- SmCH (C2/m): DFT (r2SCAN) cell volume (12 atoms) 169.6 Å³
- Ga6P4SbAs (Pm, #6): GFN1-xTB (tight binding) cell volume (Z = 1) 284.1 Å³, volume per atom 23.67 Å³
- Ti7MnAl24 (P4mm, #99): DFT (r2SCAN) cell volume 495.4 Å³, number of formula units Z 1
- Mg2ZnSTe2 (P3m1, #156): DFT (PBE) cell volume (Z = 1) 175.3 Å³